{"compound": "C5H11NO2S", "space_group": "C2/c", "method": "r2SCAN+rVV10", "formation energy from the elements [eV atom⁻¹]": -0.38}